DFT results

1. TiV₄C₄ (C2/m), spin-orbit: if heavy: r2SCAN with the coupling to phonons γ (r2SCAN, with SOC correction if any) 11.81 mJ/(mol K²)